First-principles data

We ran r²SCAN on CaCeF6 (Fm-3m) and found that its mean Bader basin volume (Ca) is 12.0 Å³, its mean Bader basin volume (Ce) is 15.9 Å³ and its mean Bader basin volume (F) is 18.4 Å³.
When K2CdAu4S4 (Ibam) is calculated with r²SCAN, the mean Bader basin volume (K) is 21.6 Å³, the mean Bader basin volume (Cd) is 17.6 Å³, the mean Bader basin volume (Au) is 27.5 Å³ and the mean Bader basin volume (S) is 26.1 Å³.